First-principles data

## Sr2Cu2S3 (C2/m, No. 12), temperature: 300 K
r2SCAN meta-GGA results
median speed (heat carriers along the best direction): 1.9 km/s
median lifetime (heat carriers along the best direction): 7.6 ps

## TaNiS5 (Cmcm), at 300 K
r²SCAN+rVV10 results
median speed (heat carriers along the best direction): 2.5 km/s
median lifetime (heat carriers along the best direction): 11 ps